First-principles data

Calculations on K3B3O4(OH)4·2H2O (space group Cmc21) with r²SCAN yield a largest harvesting figure of 1.5 GPa.